MACE-MPA-0+D3(BJ) (machine-learned potential) predicts that indium monoselenide (Pnnm) has a unit cell volume of 207.4 Å³, a number of formula units Z of 4 and a volume per atom of 25.92 Å³.
PBEsol predicts that lithium carbonate (P6$_3$/mmc) has a unit cell volume of 113.7 Å³ and a number of formula units Z of 2.
r²SCANh predicts that ZnCuAgGeTe$_4$ (I$\bar{4}$) has a unit cell volume of 460.0 Å³, a number of atoms in the cell of 16 and a volume per atom of 28.75 Å³.
PBEsol predicts that sodium ditungstate (Cmce) has a unit cell volume of 1274 Å³ and a number of atoms in the cell of 88.
HSE06 predicts that NaIBr$_2$ (P6$_3$/mmc) has a unit cell volume (Z = 2) of 308.9 Å³.
r²SCAN+rVV10 gives BiAgOI$_2$ (P4/nmm) a unit cell volume of 267.6 Å³, a number of formula units Z of 2 and a volume per atom of 26.76 Å³.
r2SCAN gives Hg$_2$SSe (Pmmn) a unit cell volume of 179.9 Å³ and a number of formula units Z of 2.
SCAN0 gives Cd$_3$BeSe$_4$ (I$\bar{4}$2m) a unit cell volume of 398.3 Å³ and a number of atoms in the cell of 16.
PBEsol gives dichromium boride (I4/mcm) a unit cell volume (12 atoms) of 109.4 Å³ and a volume per atom of 9.116 Å³.
optB88-vdW gives Al$_2$Pd$_3$Y (P6/mmm) a unit cell volume of 106.5 Å³, a number of atoms in the cell of 6 and a volume per atom of 17.75 Å³.
PET-OMAD-S+D3(BJ) (machine-learned potential) gives ScAsSe$_3$ (P2$_1$/m) a unit cell volume (10 atoms) of 222.6 Å³.
PET-OMat-S (machine-learned potential) predicts that SnSi4 (C2/m) has a unit cell volume of 460.5 Å³ and a number of formula units Z of 4.
r2SCAN gives ZrCa$_2$O$_4$ (Cmc2$_1$) a unit cell volume (28 atoms) of 371.0 Å³.
MACE-MPA-0 (machine-learned potential) predicts that Sb2AlNP2 (P3m1) (remark: doubtful: it relaxed to a cell whose proportions differ from the given one's by over 8%) has a unit cell volume of 141.9 Å³ and a number of formula units Z of 1.
r2SCAN gives CoSr$_2$O$_3$F (P4/nmm) a unit cell volume (14 atoms) of 191.8 Å³.
r²SCAN+rVV10 predicts that H$_2$SiCO (Cmc2$_1$) has a unit cell volume of 194.4 Å³ and a number of formula units Z of 4.
GFN1-xTB (tight binding) predicts that AlInP2 (P-4m2) has a unit cell volume of 95.04 Å³ and a number of atoms in the cell of 4.
PBE predicts that Zr$_2$HfN$_3$ (P$\bar{3}$m1) has a unit cell volume of 71.96 Å³, a number of atoms in the cell of 6 and a volume per atom of 11.99 Å³.
PET-MAD-S 1.6 (machine-learned potential) gives Mg$_3$HgSeTe$_3$ (P3m1) a unit cell volume of 258.4 Å³, a number of atoms in the cell of 8 and a volume per atom of 32.30 Å³.
r2SCAN gives SrSi2-type barium disilicide a unit cell volume (12 atoms) of 306.1 Å³ and a volume per atom of 25.51 Å³.
LDA predicts that Al$_2$Cu$_2$SeTe$_3$ (C2) has a unit cell volume (16 atoms) of 403.0 Å³ and a volume per atom of 25.19 Å³.
r²SCAN+rVV10 gives stannite-type copper zinc germanium sulfide a unit cell volume (16 atoms) of 293.1 Å³ and a volume per atom of 18.32 Å³.
HSE06 predicts that Ag$_2$PbSiSTe$_3$ (Cm) has a unit cell volume of 480.5 Å³ and a number of formula units Z of 2.
r2SCAN predicts that SnRbCl$_2$I (P$\bar{1}$) has a unit cell volume of 369.9 Å³ and a number of atoms in the cell of 10.